DFT results

| Formula | Symmetry | Functional | Result |
|---|---|---|---|
| ZrPN3 | C2/c | DFT (r2SCAN) | conduction-band effective mass at 26° from [101] 0.56 m_0; conduction-band effective mass at 9° from [10−1] 1.0 m_0; electron effective mass along b 2.0 m_0 |
| Mo2Sb2O11 | R-3m | r2SCAN+rVV10 | electron effective mass in the ab plane 0.70 m_0 |
| Tl2CuPu3O12 | C2/m | DFT (r2SCAN) | electron mass parallel to the a-axis 2.1 m_0; electron effective mass along b 3.7 m_0 |
| CoAlTeO6 | C2/c | r2SCAN+U | electron mass parallel to the a-axis 5.8 m_0; electron effective mass along b 7.9 m_0; me* along c 50 m_0 |
| Tl3Mn2PdCl9 | P-3m1 | r2SCAN+U+rVV10 | electron effective mass in the ab plane 0.54 m_0 |
| RbCuF4 | P21/c | DFT (r2SCAN) | electron mass parallel to the a-axis 0.95 m_0; electron effective mass along b 3.0 m_0; me* along c 3.1 m_0 |
| C12H26Br2CaN6O8 | P-1 | r2SCAN+rVV10 | conduction-band effective mass at 11° from [101] 1.9 m_0; conduction-band effective mass at 30° from the a axis 3.2 m_0; effective electron mass at 13° to the b* axis 14 m_0 |
| Sr10O(PO4)6 | P3 | DFT (r2SCAN) | electron effective mass in the ab plane 1.1 m_0; me* along c 0.85 m_0 |
| Cs2MgCdP2 | P-4m2 | r2SCAN+rVV10 | electron effective mass in the ab plane 0.27 m_0; me* along c 1.1 m_0 |
| GdBN2 | R-3c | DFT (r2SCAN) | electron effective mass in the ab plane 0.84 m_0; me* along c 0.65 m_0 |
| low-temperature La2WO6 | - | DFT (r2SCAN) | electron mass parallel to the a-axis 7.7 m_0; me* along c 14 m_0; electron effective mass along b 22 m_0 |
| V2OF5 | Pc | r2SCAN+U | conduction-band effective mass normal to the (001) plane 4.7 m_0; electron effective mass along b 16 m_0; electron mass parallel to the a-axis 25 m_0 |